Calculated properties

According to r2SCAN+rVV10, CuK2Sb (Cmcm, orthorhombic) has a ρ of 3.45 g cm⁻³, a decomposition energy (negative if stable) of 30 meV atom⁻¹ and a cohesive energy of 2.58 eV/atom.